DFT results

formula, symmetry, case, method, bulk modulus B_0 [GPa], measured
orthorhombic perovskite lanthanum scandate, -, -, r2SCAN meta-GGA, 167, -
OsSe2, Pa-3, -, DFT (PBE), 159, -
Ca2Ni5Zn5, Cmmm, -, r2SCAN meta-GGA, 106, -
tetragonal platinum(II) sulfide, -, -0.5% uniaxial strain along [001], DFT (PBEsol), 152, -
GdLuCu2Ge2, P3m1, -, r2SCAN meta-GGA, 96, -
α-beryllium sulfate, -, -1.2% biaxial strain in the (001) plane, DFT (PBEsol), 34, -
Eu(SCN)2 (europium(II) thiocyanate), C2/c, -, r2SCAN meta-GGA, 29, -
VNbC2, P-6m2, -, PET-OMat-S (machine-learned potential), 223, -
Mg3CoO4, Pm-3m, -, r2SCAN+U, 174, -
Ga3Al2P4As, Imm2, -, DFT (PBE), 76, -
ScBe, Pm-3m, -, r2SCAN meta-GGA, 84, -
Pd2CuAu, P3m1, -, DFT (PBEsol), 187, -
Rb3LiBe4As4, P-3m1, -, r2SCAN+rVV10, 44, -
VNbCP, R3m, -, DFT (PBEsol), 227, -
ScAlGaN3, P3m1, -, DFT (PBE), 223, -
rock-salt cesium iodide, -, -, DFT (PBE), 8, "CsI (cubic, Pm-3m): bulk modulus 13 GPa (polycrystal, 293 K)"
CoIrGe2, P21/m, -, r2SCAN meta-GGA, 157, -
ZnSn2Sb2, P-3m1, -, r2SCAN meta-GGA, 36, -
B2 TiRu, Pm-3m, at 6 GPa, DFT (PBEsol), 260, -
Cu2AlS2Cl, I-4m2, -, r2SCAN+rVV10, 79, -
Na3AuS2, R-3c, -, DFT (PBE), 28, -
KAuTe, P63/mmc, -, DFT (PBEsol), 32, -
LaSnPb2, P4/mmm, -, DFT (PBEsol), 58, -
GdTl, P4/mmm, -, r2SCAN meta-GGA, 57, -